Computed values

Crystal; Space group; Functional; Remark; Result
Li16Tl15Zn16CrS32; P1, no. 1; DFT (r2SCAN); the magnetic order is undecided; "maximum atomic magnetic moment μ_max 3.91 μB; μ_0M_s 0.03 T; energy advantage of parallel spin alignment over the best alternative arrangement 0.0 meV per magnetic atom"
Tl3VS4; I-43m; r2SCAN+rVV10 and r2SCAN; -; "frequency of the most intense Raman mode 169 cm⁻¹; integrated intensity of the strongest Raman line as a percentage of the total 82; scattering efficiency of the strongest Raman-active phonon 18000 ×10⁻⁹ per cm per sr; total Raman efficiency S_tot 22000 ×10⁻⁹ per cm per sr; ⟨ε∞⟩ 7.44"